Within PBEsol, Ti2VAl2 in Amm2 is found to have an electron-phonon mass enhancement parameter λ of 0.436 and an electron MFP at room temperature of 3.282 nm. Nb3W5 in Im-3m was studied in r2SCAN, where its electron-phonon mass enhancement parameter λ equals 0.208 and its electron MFP at room temperature equals 22.28 nm. MgLu3O in Pmmm (on the lattice of MgSc3O) was studied in r2SCAN, where its electron-phonon mass enhancement parameter λ equals 0.444 and its electron MFP at room temperature equals 4.955 nm.